NaVTeO5 in No. 14
functional: r2SCAN
elastic constant C11: 69.4 GPa
elastic constant C12: 23.1 GPa
elastic constant C13: 43.5 GPa
elastic constant C22: 45.0 GPa
elastic constant C23: 18.4 GPa
elastic constant C33: 104 GPa

CdHgSn2S4 in I-42m
functional: HSE06
calculated band gap Eg: 0.87 eV

barium lead uranium oxide Ba2PbUO6 in No. 225
functional: HSE06
calculated Eg^dir: 2.58 eV
calculated electronic band gap Eg with SOC included: 2.46 eV
calculated minimum direct band gap with spin-orbit coupling: 2.48 eV

PdPtAgAu in R3m
functional: r2SCAN
average Bader volume of Pd: 15.1 Å^3
average Bader volume of Pt: 17.1 Å^3
average Bader volume of Ag: 15.1 Å^3
average Bader volume of Au: 17.3 Å^3